Calculations on Ga4Al4P7As (P3m1) (-0.5% uniaxial strain along [0001]) with DFT-PBEsol yield a volume of 20.5 Å³ per atom.

With r2SCAN+rVV10, we obtain for Si2O3(OH)2 (P21) a volume of 11.5 Å³ per atom.